DFT results

Ruddlesden-Popper Ba$_{2}$O$_{4}$Sn (space group I4/mmm, No. 139), at 300 kelvin by r2SCAN meta-GGA -> lattice thermal conductivity 6.1 W/(m K), isotopically pure lattice thermal conductivity 6.1 W/(m K), lattice thermal conductivity in 100 nm grains 3.9 W/(m K), lattice thermal diffusivity 2.9 mm²/s, isochoric heat capacity 2.14 MJ/(m³ K), heat capacity weighted anharmonic linewidth percent of frequency 2.3
HfNb$_{3}$O$_{6}$ (space group R$\bar{3}$, No. 148), at 300 kelvin by r2SCAN meta-GGA -> lattice thermal conductivity (a) 13 W/(m K), lattice thermal conductivity (b) 13 W/(m K), lattice thermal conductivity (c) 15 W/(m K)